First-principles data

With PET-OMat-S (machine-learned potential), we obtain for AgCoBa2N2 (space group Pmmm) a formation energy per atom of -0.27 eV/atom.
With DFT-r2SCAN, we obtain for TbEr2YN4 (space group P2/m) a formation energy per atom of -2.01 eV/atom.
With r²SCAN+U, we obtain for LiV3O13P3 (space group P21/m) a formation energy per atom of -2.54 eV/atom.
With r²SCAN+U, we obtain for MgVO2 (space group Fd-3m) a formation energy per atom of -2.59 eV/atom.
With r²SCAN+U+rVV10, we obtain for TlPbVBr6 (space group P312) a formation energy per atom of -0.98 eV/atom.
With DFT-r2SCAN, we obtain for ZrAg3F8 (space group Pm-3m) a formation energy per atom of -2.37 eV/atom.
Calculations on TiNH (space group F-43m) with MS2 yield a formation energy per atom of -0.91 eV/atom.
Calculations on U2YTl3Se6 (space group C2/m) with r²SCAN+rVV10 yield a formation energy per atom of -1.33 eV/atom.
Calculations on Sc5PTe5 (space group C2/m) with r²SCAN+rVV10 yield a formation energy per atom of -1.47 eV/atom.
Calculations on Lu2GeO5 (space group Pnma) with DFT-r2SCAN yield a formation energy per atom of -3.14 eV/atom.
With DFT-PBEsol, we obtain for MgNiSi (space group P4/nmm) a formation energy per atom of -0.43 eV/atom.
With DFT-r2SCAN, we obtain for GaInZn2 (space group Cmcm) a formation energy per atom of 0.09 eV/atom.
Calculations on HgAg2SiSe3S (space group P1) with DFT-r2SCAN yield a formation energy per atom of -0.35 eV/atom.
Calculations on AlGaNi2 (space group P63/mmc) with DFT-PBEsol yield a formation energy per atom of -0.50 eV/atom.
With DFT-r2SCAN, we obtain for Tb6Ni2Ga (space group Immm) a formation energy per atom of -0.38 eV/atom.
Calculations on In2Al3NSb4 (space group R3m) with DFT-r2SCAN yield a formation energy per atom of -0.04 eV/atom.
Calculations on PbSnCa6NF (space group F-43m) with revTPSS yield a formation energy per atom of -1.28 eV/atom.
Calculations on K2SrCdSb2 (space group Pmc21) with r²SCAN+rVV10 yield a formation energy per atom of -0.78 eV/atom.
With r²SCAN+rVV10, we obtain for Bi3Ga8Sb5 (space group Pm) a formation energy per atom of -0.11 eV/atom.
With DFT-r2SCAN, we obtain for Ga2Co3Fe (space group Cmmm) (remark: doubtful: it includes the strain energy of another functional's geometry) a formation energy per atom of -0.21 eV/atom.
Calculations on Ag3Pd5 (space group Amm2) with PET-OMAD-S (machine-learned potential) yield a formation energy per atom of -0.02 eV/atom.
With DFT-r2SCAN, we obtain for CuTi2HfN (space group P4/mmm) a formation energy per atom of -0.85 eV/atom.
With r²SCAN+rVV10, we obtain for CaSn2Te3 (space group P-3m1) a formation energy per atom of -0.79 eV/atom.
With r²SCAN+SOC, we obtain for BiLaRb2Te2S2 (space group P2/m) a formation energy per atom of -1.33 eV/atom.